Computed values

In₄Ni₂Y (I4/mmm, no. 139) was studied in HISS, where its average volume per atom equals 19.3 Å3/atom.
A Mg(Sc) center (next to 12 Al, 3 La and 1 Sc) in Al₈LaSc₃ (Cm, no. 8) (1-in-9 replacement) was studied in rev-vdW-DF2 (remark: doubtful: it includes the strain energy of another functional's geometry), where its energy of substitution equals 1.06 eV.
Within r²SCAN, MoTa₄Ti (C2/m, no. 12) is found to have a mean Bader atomic volume of titanium of 11.3 Å³, a mean Bader atomic volume of tantalum of 18.7 Å³ and a mean Bader atomic volume of molybdenum of 18.5 Å³.
OP₂TiZr (C2/m, no. 12) was studied in r²SCAN, where its D(E) averaged from about 0.2 eV below to about 0.2 eV above E_F equals 0.173 states/eV per atom.
Within r²SCAN, ZrTi7N8 (Fm-3m) (at 600 K) is found to have a median MFP of heat-carrying phonons of 63 nm, a median group velocity of heat-carrying phonons of 5.1 km s⁻¹ and a κ-weighted median phonon relaxation time of 11 ps.
Ge₂Sn (P3̄, no. 147) was studied in r²SCAN, where its ρ_calc equals 5.45 g cm⁻³, its energy above the lowest-energy combination of other phases equals 61 meV/atom, its E_coh equals 3.61 eV/atom and its N(E_F) equals 0.16 per eV per atom.
Within r²SCAN, Zr₀.₆₅Cu₀.₃₅ amorphous alloy (remark: a learned potential made the glass) is found to have a volumetric mass density of 7.070 g cm⁻³, a mean coordination number (MCN) of 12.205, an average bond length d_avg of 3.004 angstrom and a ΔE_form of -0.007 eV/atom.
Within r²SCAN, Ba₂GaInO₅ (Imma, no. 74) is found to have a calculated minimum direct energy gap of 2.11 eV.
Ge₂Hf₃ (P4/mbm, no. 127) was studied in r²SCAN, where its mean on-site interatomic force constant (IFC) for Hf equals 170 N/m and its mean on-site interatomic force constant (IFC) for Ge equals 171 N/m.
Within r2SCAN+rVV10, the Sb₂Te₃(0001) [R3̄m]/V₂O₅(001) [P2₁/m] interface is found to have a work of separation of 0.405 J/m2, a minimum interfacial distance of 2.96 angstrom and an interfacial dipole of -2.72 eV.
The (011̄2) surface of As₃LiO₁₂Zr₂ (R3̄c, no. 167) (terminated by half a layer of Li over O, from the bulk band edges) was studied in HSE06, where its surface ionization potential equals 9.30 eV.
A V(O) center in As₂Cd₃O₈ (P2₁/c, no. 14) (Wyckoff 4e, x = 0.12, y = 0.56, z = 0.11) was studied in r2SCAN with HSE06 band edges (remark: further charges may be stable), where its (0/+2) charge transition level above the VBM equals 2.04 eV and its (0/+2) charge transition level below the CBM equals 1.46 eV.
Within r²SCAN, AuIn₃Pd₂Y₃ (P6̄2m, no. 189) is found to have an intensity reflection coefficient at 450 nm of 49 %, an intensity reflection coefficient at 550 nm of 56 %, an intensity reflection coefficient at 633 nm of 53 % and an intensity reflection coefficient at 650 nm of 52 %.
Within sX-LDA, IrPtSi₂ (Pmn2₁, no. 31) is found to have a D(E) averaged from about 0.2 eV below to about 0.2 eV above E_F of 0.114 states/eV per atom.
Within r²SCAN, Ca₂In₄Sn₃ (C2/m, no. 12) is found to have a plasma energy ħω_p of 5.40 eV, an rms electron group velocity at E_F of 7.60 ×10⁵ m/s, an electrical resistivity times electron MFP of 13.8 ×10⁻¹⁶ Ω m², a minimum unscreened plasma frequency of 4.12 eV, a plasma frequency along the direction where it is highest of 6.13 eV and a ρλ along the most favorable axis of 11.1 ×10⁻¹⁶ Ω m².
Within r²SCAN, Cs2In7Bi (P-4m2) is found to have a partial DOS of In 5s states at E_F per eV and In atom of 0.050, a partial DOS of In 5p states at E_F per eV and In atom of 0.42, a partial DOS of Bi 6s states at E_F per eV and Bi atom of 0.078 and a partial DOS of Bi 6p states at E_F per eV and Bi atom of 0.41.